Q: What does DFT (r2SCAN) give for Ba1 Ca2 F10 Sr2 in I4/mmm?
A: The isochoric heat capacity C$_V$ at T = 50 K is 58 J/(mol K), the isochoric heat capacity C$_V$ at T = 100 K is 180 J/(mol K), the isochoric heat capacity C$_V$ at T = 200 K is 300 J/(mol K), the isochoric heat capacity C$_V$ at T = 298 K is 338 J/(mol K), the isochoric heat capacity C$_V$ at T = 600 K is 364 J/(mol K) and the isochoric heat capacity C$_V$ at T = 1000 K is 370 J/(mol K).

Task: estimate the DFT (r2SCAN) result for Ag3 Al5 La2 in Ibam.
Answer: hull distance 5 meV per atom, cohesive energy 3.87 eV/atom, DOS at E$_F$ 0.46 per eV per atom, bare linear specific-heat coefficient γ$_b$ 10.8 mJ/(mol K²) and ρ 5.77 g/cm^3

Q: What does r²SCAN+DMFT at 600 K with a fixed double counting give for Hf2 N1 Ti1 in Immm?
A: The proportion of states on the magnetic ions at the poorer edge of the DMFT band gap, defined as 0 if the gap is absent or set by a broad band is 0.00 % and the electronic heat capacity coefficient by DMFT is 4.24 mJ/(mol K²).

Task: estimate the r²SCAN+rVV10 result for monoclinic C₂H₃O₇PU in #14.
Answer: isochoric heat capacity C$_V$ at T = 50 K 41 J/(mol K), isochoric heat capacity C$_V$ at T = 100 K 90 J/(mol K), isochoric heat capacity C$_V$ at T = 200 K 148 J/(mol K), isochoric heat capacity C$_V$ at T = 298 K 188 J/(mol K), isochoric heat capacity C$_V$ at T = 600 K 262 J/(mol K) and isochoric heat capacity C$_V$ at T = 1000 K 302 J/(mol K)

Task: estimate the r²SCAN, harmonic, at constant volume result for As1 Ta2 W2 in P4mm.
Answer: C$_V$(298 K) from r2SCAN harmonic phonons 118.0 J/(mol K)

Task: estimate the DFT (r2SCAN) result for Ir3 Mo1 in Pmmn.
Answer: hull distance 29 meV per atom, cohesive energy 7.08 eV/atom, DOS at E$_F$ 0.62 per eV per atom, bare linear specific-heat coefficient γ$_b$ 5.84 mJ/(mol K²), ρ 19.37 g/cm^3 and energy of formation including the spin-orbit interaction -0.327 eV/atom

Q: What does DFT (r2SCAN) give for Al2 Co1 Cu1 Ir2 Zr2 in P$\bar{4}$m2?
A: The hull distance is 34 meV per atom, the cohesive energy is 5.94 eV/atom, the DOS at E$_F$ is 0.47 per eV per atom, the bare linear specific-heat coefficient γ$_b$ is 8.88 mJ/(mol K²), the ρ is 10.05 g/cm^3 and the energy of formation including the spin-orbit interaction is -0.750 eV/atom.

Task: estimate the r²SCAN, harmonic, at constant volume result for Al1 Mn3 V2 in P$\bar{3}$m1.
Answer: C$_V$(298 K) from r2SCAN harmonic phonons 135.0 J/(mol K)

Q: What does DFT (r2SCAN) give for Al1 Ba1 O8 V2 in P$\bar{3}$m1?
A: The hull distance is 92 meV per atom, the cohesive energy is 5.88 eV/atom, the DOS at E$_F$ is 0.41 per eV per atom, the bare linear specific-heat coefficient γ$_b$ is 11.6 mJ/(mol K²) and the ρ is 3.64 g/cm^3.

Task: estimate the r²SCAN, harmonic result for Nb2CH in P3m1.
Answer: edge wavenumber ratio ν$_{high}$/ν$_{low}$ for the first gap in the r2SCAN lattice vibration spectrum (1 in the absence of a gap) 2.17, vibrational zero-point energy at the r²SCAN level 104.9 meV per atom and DFT (r2SCAN) vibrational entropy at T = 298 K 62.4 J/(mol K)

Task: estimate the PBEsol+DMFT result for Ca1 P4 Sc2 Ti1 in P2/m.
Answer: electronic specific-heat coefficient γ 3.208 mJ/(mol K²)

Task: estimate the PBEsol+DMFT result for Co4 Ga2 Mg1 V1 in P4/mmm (at the lattice parameters of MgVRh$_4$Ga$_2$).
Answer: electronic specific-heat coefficient γ 47.712 mJ/(mol K²)

Task: estimate the r²SCAN+rVV10, harmonic result for La5 Sb4 Te1 in Immm.
Answer: maximum phonon energy ħω_max (r²SCAN) 147 cm-1, DFT (r2SCAN) vibrational entropy at T = 298 K 435 J/(mol K), wavenumber of the largest imaginary mode at the r²SCAN level (written as negative, 0 if absent) 0 cm-1, RMS displacement of Te along one axis at 0 K (r2SCAN) 0.0383 Å, mean vibration frequency of tellurium atoms with the r²SCAN meta-GGA 101 cm-1 and mean force constant of Te (r2SCAN) 82 N/m

Task: estimate the DFT (r2SCAN) result for hexagonal BaAl2O4 in P63.
Answer: isochoric heat capacity C$_V$ at T = 50 K 26.6 J/(mol K), isochoric heat capacity C$_V$ at T = 100 K 55.3 J/(mol K), isochoric heat capacity C$_V$ at T = 200 K 97.3 J/(mol K), isochoric heat capacity C$_V$ at T = 298 K 123.2 J/(mol K), isochoric heat capacity C$_V$ at T = 600 K 156.8 J/(mol K) and isochoric heat capacity C$_V$ at T = 1000 K 167.3 J/(mol K)

Q: What does DFT (r2SCAN) give for Ag2 Bi1 O3 in Pnna?
A: The hull distance is 13 meV per atom, the cohesive energy is 3.39 eV/atom, the DOS at E$_F$ is 0.06 per eV per atom, the bare linear specific-heat coefficient γ$_b$ is 0.78 mJ/(mol K²), the ρ is 8.57 g/cm^3 and the energy of formation including the spin-orbit interaction is -0.546 eV/atom.

Task: estimate the PBEsol+DMFT result for Ba3RuO5 in Immm.
Answer: electronic specific-heat coefficient γ 68.238 mJ/(mol K²)

Q: What does DFT (PBEsol) give for B3 V1 in R$\bar{3}$m?
A: The softest optical mode frequency at q = 0 (negative if unstable) is 309.1 cm-1, the mean linear expansion coefficient α at room temperature is 4.642 10⁻⁶/K, the Grüneisen parameter at room temperature is 1.061, the Cp (300 K) is 60.88 J/(mol K) and the absolute entropy at 298.15 K is 41.00 J/(mol K).

Q: What does DFT (r2SCAN) give for V2W4Mo in P1?
A: The hull distance is 14 meV per atom, the cohesive energy is 6.78 eV/atom, the DOS at E$_F$ is 0.45 per eV per atom, the bare linear specific-heat coefficient γ$_b$ is 7.35 mJ/(mol K²), the ρ is 14.68 g/cm^3 and the energy of formation including the spin-orbit interaction is -0.076 eV/atom.

Q: What does r²SCAN+rVV10 give for C$_2$H$_8$Li$_2$N$_8$O$_8$ in C2/c?
A: The isochoric heat capacity C$_V$ at T = 50 K is 59 J/(mol K), the isochoric heat capacity C$_V$ at T = 100 K is 148 J/(mol K), the isochoric heat capacity C$_V$ at T = 200 K is 269 J/(mol K), the isochoric heat capacity C$_V$ at T = 298 K is 353 J/(mol K), the isochoric heat capacity C$_V$ at T = 600 K is 501 J/(mol K) and the isochoric heat capacity C$_V$ at T = 1000 K is 585 J/(mol K).

Task: estimate the DFT (PBEsol) result for NiAl3 in Pmmm.
Answer: softest optical mode frequency at q = 0 (negative if unstable) 133.8 cm-1, mean linear expansion coefficient α at room temperature 19.85 10⁻⁶/K, Grüneisen parameter at room temperature 2.525, Cp (300 K) 95.00 J/(mol K) and absolute entropy at 298.15 K 111.84 J/(mol K)
Experiment gives NiAl3 (orthorhombic, Pnma) a standard entropy of 110.7 J/(mol K) (298 K).

Task: estimate the DFT (r2SCAN) result for Ga1 S2 Sc6 Te3 in C2/m.
Answer: hull distance 44 meV per atom, cohesive energy 4.78 eV/atom, DOS at E$_F$ 0.48 per eV per atom, bare linear specific-heat coefficient γ$_b$ 13.4 mJ/(mol K²), ρ 4.93 g/cm^3 and energy of formation including the spin-orbit interaction -1.468 eV/atom

Q: What does PBEsol+DMFT give for O10 Os3 P2 Ru1 in C2/m (remark: doubtful: the k-mesh, or the interpolation on it, may be too coarse)?
A: The electronic specific-heat coefficient γ is 3.74 mJ/(mol K²).

Task: estimate the PBEsol+DMFT result for ordered V$_3$Sn$_{0.5}$Si$_{0.5}$ in Pm$\bar{3}$.
Answer: electronic specific-heat coefficient γ 23.524 mJ/(mol K²)

Q: What does PBEsol+DMFT give for Co2 Cr1 Cu1 N1 in P4/mmm?
A: The electronic specific-heat coefficient γ is 43.025 mJ/(mol K²).